DFT results

Compound	Space group	System	Theory	Remark	Result	experimental value
MgCr<sub>3</sub>(SO<sub>4</sub>)<sub>6</sub>	R3	-	r²SCAN+U	-	K/μ 1.31; longitudinal wave velocity 6.15 km s⁻¹; transverse elastic wave velocity v<sub>t</sub> 3.78 km s⁻¹; average elastic wave velocity v<sub>m</sub> 4.17 km s⁻¹; θ<sub>Debye</sub> 535 K; κ<sub>L</sub>,min 1.4 W/m·K	-
Hf<sub>2</sub>FeCo	P4/mmm	-	r²SCAN	-	Hf-5d N(E<sub>F</sub>) per eV per Hf atom 0.33; Fe-3d N(E<sub>F</sub>) per eV per Fe atom 0.43; Co-3d N(E<sub>F</sub>) per eV per Co atom 0.19	-
InS	C2/m	at T = 300 K	r²SCAN+rVV10	-	phonon frequency at 50% of cumulative κ<sub>lat</sub> (grain size 100 nm) 61 cm^-1; phonon frequency at 90% of cumulative κ<sub>lat</sub> (grain size 100 nm) 118 cm^-1	-
Cs<sub>2</sub>Ga<sub>2</sub>BrCl<sub>5</sub>	P1	-1% (001) biaxial strain	GGA-PBEsol	-	lowest ω<sub>opt</sub>(Γ) (< 0 if imaginary) 32.66 cm^-1; average ε<sub>∞</sub> 2.871; direction-averaged n(0) 1.694	-
pseudowollastonite-type SrSiO<sub>3</sub>	-	H interstitial	HSE	-	(+/−) charge transition level above the VBM 4.37 eV; (+/−) charge transition level below the CBM 2.05 eV	-
C<sub>12</sub>H<sub>12</sub>O<sub>4</sub>	P2<sub>1</sub>	-	r²SCAN+rVV10	-	ΔE(VB1–VB2) 0.33 eV	-
YbCo<sub>4</sub>O<sub>8</sub>	C2/m	-	r²SCAN+U	-	ΔE<sub>hull</sub> 79 meV per atom; calculated density 6.29 g/cm³; energy of formation including the spin-orbit interaction -1.556 eV atom⁻¹	-
V3Rh2Pt3	Immm	-	r²SCAN	-	largest magnetic moment from the spin density integrated over an atomic sphere 1.63 μB	-
Ba<sub>3</sub>Sn<sub>9</sub>Bi<sub>2</sub>	Immm	-	r²SCAN	-	bismuth electric field gradient (V<sub>zz</sub>) -46.6 ×10²¹ V/m²; Bi quadrupolar asymmetry parameter η<sub>Q</sub> 0.15; Bi quadrupolar coupling magnitude 476 MHz; Bi NQR frequency ν<sub>NQR</sub> (highest line) 79.1 MHz	-
1L-MoSSe (S side down) in contact with hafnium ditelluride	-	-	r²SCAN+rVV10	-	work of separation without relaxation 0.266 J m-2; interfacial separation d<sub>int</sub> 3.49 Å; work function Φ of the contact 4.88 eV; shift of the vacuum level caused by the 2D overlayer -0.679 eV	-
CaScBi<sub>2</sub>	R-3m	-	N12	doubtful: it includes the strain energy of another functional's geometry	enthalpy of formation -0.5 eV atom⁻¹	-
hematite (Fe<sub>2</sub>O<sub>3</sub>)	-	at T = 600 K	r²SCAN+U	-	κ<sub>ph</sub> 6.7 W/m·K; lattice thermal conductivity without isotope scattering 6.7 W/m·K; phonon thermal conductivity κ<sub>ph</sub> in grains of size 100 nm 4.9 W/m·K; phononic thermal diffusivity 1.8 mm²/s; constant-volume volumetric heat capacity ρc_v 3.80 MJ/(m³ K); heat-capacity-weighted anharmonic linewidth-to-frequency ratio in percent 4.2	-
La<sub>12</sub>ScCo<sub>7</sub>	R-3	-	r²SCAN	-	La-5d N(E<sub>F</sub>) per eV per La atom 0.88; La-4f N(E<sub>F</sub>) per eV per La atom 0.086; Sc-3d N(E<sub>F</sub>) per eV per Sc atom 0.51; Co-3d N(E<sub>F</sub>) per eV per Co atom 0.39	-
HfZrPd<sub>4</sub>In<sub>2</sub>	P-6m2	neutral In antisite on the Pd site (next to 3 Hf, 3 In, 4 Pd and 1 Zr), 32-site supercell, all Δμ = 0 relative to the elemental phases	PET-OMAD-S (machine-learned potential)	-	ΔE<sub>f</sub> 1.2 eV	-
AlO(OH)	R3m	-	HSE	-	theoretical bandgap energy 7.8 eV	-
Na<sub>3</sub>Zn<sub>2</sub>SbO<sub>6</sub>	C2/m	-	HSE06, with r²SCAN's spin-orbit correction	-	theoretical photodiode E<sub>g</sub> 4.00 eV	-
GeS	I4/m	-	HSE	-	theoretical bandgap energy 1.9 eV	GeS (Pnma): band gap 1.8 eV (300 K)
Ho<sub>2</sub>Zn<sub>17</sub>	R-3m	-	r²SCAN	-	real dielectric function ε<sub>1</sub>(633 nm) -0.58; ε<sub>2</sub> at 633 nm 28	-
ZnGeAsP	I2<sub>1</sub>2<sub>1</sub>2<sub>1</sub>	-	r²SCAN	-	largest longitudinal component of the piezoelectric stress tensor in any direction 0.11 C m⁻²; maximum longitudinal piezoelectric coefficient d<sub>33</sub>* 0.9 pC/N; largest piezoelectric shear constant d 2.1 pC/N; magnitude of the hydrostatic piezoelectric coefficient d<sub>h</sub> 0.0 pC/N; maximum g<sub>33</sub> over all directions 7.3 mV m/N; largest electromechanical coupling k_t² 0.1 %	-
SrAu<sub>3</sub>Ga<sub>4</sub>	P4/mmm	-	r²SCAN	-	Ga quadrupolar coupling magnitude 9.40 MHz; Ga NQR frequency ν<sub>NQR</sub> (highest line) 5.11 MHz	-
bismuth oxyselenide (101) on a HgCdO<sub>2</sub>(010) substrate	-	-	r²SCAN+rVV10 with HSE06 band edges	-	valence band lineup (Bi<sub>2</sub>O<sub>2</sub>Se measured from HgCdO<sub>2</sub>) 1.28 eV	-
Mn<sub>2</sub>Fe(1 1 0) surface	C2/c	Mn-terminated, with Mn and Fe beneath	r²SCAN	-	μ<sub>loc</sub> (topmost Mn atoms) 3.98 μB; μ<sub>loc</sub> (topmost Fe atoms) 2.50 μB	-
RhCu4Al5	C2/m	-	r²SCAN	-	enthalpy of formation -0.4 eV atom⁻¹	-
3R-WSe<sub>2</sub>	-	neutral Se vacancy, Wyckoff 3a, (x, y, z) = (0, 0, 0.25), Se-rich chemical potentials	r²SCAN+rVV10	-	ΔE<sub>f</sub> 3.1 eV	-